DFT results

1. Ca2IrPd3Ga4 [P-4m2], neutral Ir interstitial, 30-atom cell: r2SCAN+SOC D(E) averaged from about 0.4 eV below to about 0.4 eV above EF 0.385 states/eV per atom
2. C₁₈H₁₅CrNO₃ [P1̄]: r2SCAN+rVV10 hull distance 273 meV/atom, cohesive energy of the solid 5.16 eV per atom, volumetric mass density 1.53 g cm⁻³